Simulation summary

2H-WS2 (P63/mmc), N on S's site next to a vacancy of W; DFT-HSE06; complex binding energy for Fermi level at the valence band maximum (isolated defects minus complex) -0.02 eV; complex binding energy for Fermi level in the middle of the gap (isolated defects minus complex) -0.50 eV; complex binding energy for neutral pair from neutral constituents (isolated defects minus complex) -0.02 eV
SiSn (P63mc); PET-OMat-S (machine-learned potential); Voigt–Reuss–Hill shear modulus 34.93 GPa; E_VRH 85.58 GPa; elastic stiffness coefficient c11 101.5 GPa; elastic stiffness coefficient c12 31.98 GPa; elastic stiffness coefficient c13 21.40 GPa; elastic stiffness coefficient c33 114.2 GPa
Pnma PtSi(101) on P63mc MgTe(11-20); r2SCAN+rVV10 with HSE06 band edges (remark: this method failed a lab check: a barrier's change between two metals on one substrate); φ_Bn 1.73 eV; φ_Bp 1.38 eV
Ba(O2)3 (22-1) surface (#15), O-terminated, with half a plane of O, half a plane of O and BaO beneath, from the bulk band edges; DFT-r2SCAN; valence band maximum below the vacuum level 4.85 eV
Y3Ag3ZrSe8 (#166); r2SCAN+rVV10 (remark: has imaginary modes); largest imaginary phonon frequency -23 1/cm; maximum phonon wavenumber 233 1/cm; highest zone-centre LO frequency 233 1/cm
SrAg2SnSe4 (#23); r2SCAN+rVV10; average phonon frequency 113 1/cm; Debye temperature from the first moment of the phonon density of states 216 K; width of the largest phonon bandgap 33 1/cm; vibrational zero-point energy 20.9 meV/atom; heat capacity per unit mass at constant volume and 298 K 0.262 J/(g K)
Hf2NbAu (P4/mmm); DFT-r2SCAN; bulk resistivity times mean free path along the axis where the product is largest 12.0 ×10⁻¹⁶ Ω m²
Bi(AsF6)F2 (#11); r2SCAN shifted to the HSE06 gap + spin-orbit coupling; direct optical absorption onset E_onset at 1 μm⁻¹ 5.91 eV; computed absorption onset energy minus bandgap 0.19 eV; direct optical absorption onset E_onset at 10 μm⁻¹ 6.14 eV; α at 589 nm (direct transitions only) 0.00 per μm; ideal PCE at 0.5 μm absorber thickness (direct transitions only) 0.0 %
InF3 (#167), interchange of one F atom and one In atom, charge: 0; DFT-r2SCAN (remark: ends as another defect, in which an exchanged atom lies far from the site that it was given); defect formation energy E_form of a closely spaced antisite pair 10.46 eV
Ba2ZnGeO (#11); r2SCAN+rVV10 shifted to the HSE06 gap; computed absorption onset energy minus bandgap 0.15 eV; direct optical absorption onset E_onset at 10 μm⁻¹ 1.14 eV; α at 589 nm (direct transitions only) 27 per μm; ideal PCE at 0.5 μm absorber thickness (direct transitions only) 17.9 %
La4SiO2 (#166); DFT-r2SCAN; crystal density 6.03 g/cm3; energy relative to competing phases 241 meV/atom; atomization energy per atom 5.49 eV/atom; N(E_F) 0.42 per eV per atom
Nb5Si4 (#92), face: (1 1 0), rich: Si; DFT-r2SCAN; E_surf of the energetically preferred (110) termination in the Si-rich limit 1.74 J/m²
CaPdAuGe (#129); DFT-r2SCAN; nearest-neighbour Pd–Ge distance 2.50 Å; nearest-neighbour Au–Ge distance 2.60 Å; nearest-neighbour Ca–Au distance 2.99 Å
Mg5Au4Ge (#123); DFT-r2SCAN; rigidity modulus 26.3 GPa; Young modulus 71.4 GPa; ν 0.36; crystal density 9.17 g/cm3; B 83.1 GPa; universal anisotropy index A^U 2.1
Ba3NiO4 (#167), carbon-for-nickel substitution (C_Ni), on 1 of 4 sublattice sites; DFT-PBEsol; net spin magnetisation per cell 4 Bohr magnetons; largest atomic spin magnetic moment 0.996 Bohr magnetons
Zr2RhIr3Si4 (#115); DFT-r2SCAN; enthalpy of formation -1.01 eV/atom
Rb2Pt3US6 (#69); DFT-r2SCAN; number of 4p electrons per rubidium atom in filled states 6.0; VBM-referenced center of mass of the occupied Rb 4p partial DOS -11.41 eV; number of 5d electrons per platinum atom in filled states 8.6; VBM-referenced center of mass of the occupied Pt 5d partial DOS -3.29 eV; number of 6d electrons per uranium atom in filled states 2.5; number of 5f electrons per uranium atom in filled states 2.8
Ba5PdI4 (C2/m); r2SCAN+rVV10; unsigned on-site spin magnetic moment (Ba, w/ SOC) 0.12 Bohr magnetons
CeNpPSe (R3m); DFT-r2SCAN; enthalpy of formation -1.84 eV/atom
CaC2-type LaC2; SCAN; enthalpy of formation -0.30 eV/atom; vs measured: formation enthalpy = -0.246 eV/atom (298 K)
Sc2CoGa8 (P4/mmm); DFT-r2SCAN; bare intraband plasma frequency ħω_p 4.94 eV; lowest of the three principal unscreened plasma energies 3.48 eV; lowest plasmon frequency 14.84 eV; solar absorptivity of the opaque material 37 %; daylight transmittance of a 10 nm film 12 %; spectral width of the hyperbolic regime 0.00 eV
LaMgGe2 (#141); DFT-r2SCAN; real part of the dielectric constant at a wavelength of 633 nm 3.2; ε_2 at 633 nm 22
LaRu2Al10 (Cmcm); DFT-r2SCAN; bulk modulus K 119 GPa
Ba7Ta3O15 (#1); DFT-r2SCAN; magnetization 0.028 T